{"compound": "NbGa4", "space_group": "Im-3m", "method": "r2SCAN", "unit-cell volume (10 atoms) [Å³]": 218.5}
{"compound": "Ra3In2O5Br2", "space_group": "I4/mmm", "method": "r2SCAN", "conventional cell volume (Z = 2) [Å³]": 503.5}
{"compound": "GaP", "method": "PBEsol", "unit cell volume [Å³]": 165.0, "number of formula units Z": 4}
{"compound": "MoTeSe", "space_group": "Pnma", "method": "r2SCAN", "unit cell volume [Å³]": 298.0, "number of formula units Z": 4}
{"compound": "CaPtP", "space_group": "P63/mmc", "method": "r2SCAN+rVV10", "unit-cell volume (6 atoms) [Å³]": 118.1}
{"compound": "CuSi", "space_group": "Immm", "method": "r2SCAN+rVV10", "unit cell volume [Å³]": 109.6, "number of atoms in the cell": 8, "volume per atom [Å³]": 13.70}
{"compound": "CaZrC4", "space_group": "P-1", "method": "PBE", "volume of the unit cell (6 atoms) [Å³]": 79.62, "volume per atom [Å³]": 13.27}
{"compound": "Ba2ZrTiO6", "space_group": "Fm-3m", "method": "PBE", "cell volume (40 atoms) [Å³]": 561.5}